PBEsol predicts that ordered Ga0.6Al0.4As (space group R3m, no. 160) (remark: doubtful: two programs disagree under PBEsol) has a c-axis lattice thermal conductivity at 300 K of 22.14 W/(m·K).